Ni2Ag3Cu2Ga [Pmmm, orthorhombic] was studied in PBE, where its unit cell volume equals 113.5 Å³ and its number of atoms in the cell equals 8.
Within PBE, Ga2PAs [P3m1] is found to have a unit cell volume of 88.95 Å³ and a number of atoms in the cell of 4.
Within LDA, LaScNiCu [Amm2, orthorhombic] is found to have a unit cell volume of 152.2 Å³ and a number of atoms in the cell of 8.
Within MACE-MPA-0+D3(BJ) (machine-learned potential), CaGeP2O8 [C2/c, monoclinic] is found to have a unit cell volume of 562.2 Å³, a number of formula units Z of 4 and a volume per atom of 11.71 Å³.
Within SCAN, rock-salt GaN is found to have a unit cell volume of 75.47 Å³ and a number of atoms in the cell of 8.
Hf2S2TeSe [P3m1, trigonal] was studied in PBE+D3(BJ), where its unit cell volume equals 287.8 Å³, its number of formula units Z equals 2 and its volume per atom equals 23.99 Å³.
Within r²SCAN, Sc3PdNi2 [P4/mmm, tetragonal] is found to have a unit cell volume of 98.05 Å³ and a number of formula units Z of 1.
Ir5Pd [P4/mmm, tetragonal] was studied in HSE06, where its unit cell volume equals 84.63 Å³ and its number of formula units Z equals 1.
Within PBE, Cu2AlGaS4 [P-3m1] is found to have a unit cell volume of 155.3 Å³ and a number of atoms in the cell of 8.
Pb4STe2Se [I4/mmm] was studied in PBEsol, where its unit cell volume (32 atoms) equals 972.7 Å³.
Zr4SiC3 [P63/mmc, hexagonal] was studied in r²SCAN, where its unit cell volume equals 234.9 Å³ and its number of atoms in the cell equals 16.
LiNi2IO6 [R3, rhombohedral] was studied in CAM-B3LYP, where its unit cell volume (hexagonal axes) equals 316.6 Å³ and its number of atoms in the cell equals 30.
HfFeGe [I4/mmm, tetragonal] was studied in r²SCAN, where its unit cell volume equals 191.8 Å³ and its number of formula units Z equals 4.
Within r²SCAN, C3Si3N8 [Pm, monoclinic] is found to have a unit cell volume (14 atoms) of 116.5 Å³.
Zn3SSeTe [Imm2, orthorhombic] was studied in PBEsol, where its unit cell volume equals 275.9 Å³, its number of formula units Z equals 2 and its volume per atom equals 22.99 Å³.
Within PBEsol, PtNiCu2 [P4mm] is found to have a unit cell volume of 48.36 Å³ and a number of atoms in the cell of 4.
Within r²SCAN, MgZrNiZn [F-43m, cubic] is found to have a unit cell volume of 256.6 Å³ and a number of atoms in the cell of 16.
Within B3LYP, ThOTe [P4/nmm, tetragonal] (remark: it relaxed far from the starting structure) is found to have a unit cell volume of 233.1 Å³, a number of formula units Z of 2 and a volume per atom of 38.85 Å³.
Within HSE06+D3, ilmenite NaBiO3 [R-3, rhombohedral] is found to have a unit cell volume (hexagonal axes, 30 atoms) of 410.4 Å³.
GeBiSbTe4 [R3m] was studied in LDA, where its unit cell volume (hexagonal axes) equals 621.5 Å³ and its number of atoms in the cell equals 21.
Within r²SCAN, CaLa2O3Te [C2/m, monoclinic] is found to have a unit cell volume (28 atoms) of 594.2 Å³.
Within rVV10, CO2 [P42/mnm, tetragonal] is found to have a unit cell volume (Z = 2) of 83.75 Å³ and a volume per atom of 13.96 Å³.
CdZn2Se2Te [P3m1, trigonal] was studied in r²SCAN, where its unit cell volume (Z = 1) equals 159.5 Å³ and its volume per atom equals 26.59 Å³.
Cu3Mg(OH)6Cl2 [P-3m1] was studied in r2SCAN+U+rVV10, where its unit cell volume (Z = 1) equals 190.1 Å³ and its volume per atom equals 10.56 Å³.
Within PET-OMat-S (machine-learned potential), NbFeB [P-62m, hexagonal] is found to have a unit cell volume of 100.2 Å³ and a number of formula units Z of 3.
wurtzite SiC was studied in PET-OMAD-S (machine-learned potential), where its unit cell volume equals 41.42 Å³ and its number of formula units Z equals 2.
Within PET-OMat-S (machine-learned potential), Zn3Mg [P63/mmc, hexagonal] is found to have a unit cell volume (8 atoms) of 130.0 Å³.
Within r²SCAN, CsRh4Zn2As2 [P4/mmm, tetragonal] is found to have a unit cell volume of 174.2 Å³, a number of atoms in the cell of 9 and a volume per atom of 19.35 Å³.
Within LDA, GaBN2 [P-6m2, hexagonal] (remark: doubtful: it relaxed to a cell whose proportions differ from the given one's by over 8%) is found to have a unit cell volume of 48.32 Å³ and a number of formula units Z of 1.
Rb2PtBr6 [P63mc, hexagonal] was studied in r2SCAN+rVV10, where its unit cell volume equals 554.4 Å³ and its number of atoms in the cell equals 18.
(NF4)(BF4) [Pbcm, orthorhombic] was studied in r2SCAN+rVV10, where its unit cell volume (Z = 4) equals 464.4 Å³.
Hf2V2CN3 [C2/m, monoclinic] was studied in PBE, where its unit cell volume equals 166.9 Å³ and its number of atoms in the cell equals 16.